First-principles data

Calculations on As16S17 (space group P1) with DFT-r2SCAN yield a volume of 28.6 A^3/atom. With SCAN, we obtain for HfAuAl (space group F-43m) (+1% (001) biaxial strain) a volume of 20.1 A^3/atom. With DFT-r2SCAN, we obtain for MnGa3Nb11MoO36 (space group P1) a volume of 11.8 A^3/atom. Calculations on ordered NiSn0.25Si0.75 (space group Cmm2) with DFT-PBEsol yield a volume of 12.6 A^3/atom. With rev-vdW-DF2, we obtain for InGaSe2 (space group Cm) a volume of 25.2 A^3/atom. With DFT-r2SCAN, we obtain for Zr2Ni2Cu (space group P4/mbm) a volume of 15.7 A^3/atom. Calculations on MgAs3P (space group Pc) with PET-MAD-S 1.6+D3(BJ) (machine-learned potential) yield a volume of 21.8 A^3/atom. Calculations on Nb2WMn (space group P4/mmm) with DFT-r2SCAN yield a volume of 16.2 A^3/atom. Calculations on Ba2Cu2PaS5 (space group C2/m) with DFT-r2SCAN yield a volume of 23.4 A^3/atom. Calculations on CaRu2Ge2 (space group I4/mmm) with DFT-r2SCAN yield a volume of 18.1 A^3/atom. Calculations on Sc4RuRh2Sn (space group R-3m) with DFT-r2SCAN yield a volume of 17.9 A^3/atom. Calculations on B2CS (space group I-42d) with SevenNet-0 (machine-learned potential) yield a volume of 8.7 A^3/atom. Calculations on MgCu2Zn4 (space group I4/mmm) with DFT-r2SCAN yield a volume of 14.2 A^3/atom. Calculations on Sc2O2(SeO3) (space group P21/c) with DFT-r2SCAN yield a volume of 13.4 A^3/atom. Calculations on MgMn2O3 (space group Immm) with MACE-MPA-0 (machine-learned potential) (remark: not the ground state) yield a volume of 11.1 A^3/atom. Calculations on FeIr (space group Pm-3m) with DFT-r2SCAN yield a volume of 13.4 A^3/atom. Calculations on ordered Cs0.5Li0.5Te0.5Se0.5 (space group P3m1) with DFT-r2SCAN yield a volume of 36.8 A^3/atom. With DFT-r2SCAN, we obtain for Y3IrZn3 (space group C2/m) a volume of 21.8 A^3/atom. Calculations on CaAlLaGa (space group F-43m) with vdW-DF-C09 yield a volume of 25.7 A^3/atom. Calculations on Ba2CaRuSb3 (space group P3m1) with DFT-r2SCAN yield a volume of 35.5 A^3/atom. Calculations on N (space group C2221) with r2SCAN+D3(BJ)-ATM yield a volume of 21.6 A^3/atom. Calculations on SrLa2WO7 (space group P21/c) with r2SCAN+rVV10 yield a volume of 14.0 A^3/atom. Calculations on BaMg2AsN (space group Cmcm) with DFT-r2SCAN yield a volume of 20.9 A^3/atom. With r2SCAN+rVV10, we obtain for PbSrSbBr (space group R3m) a volume of 35.6 A^3/atom.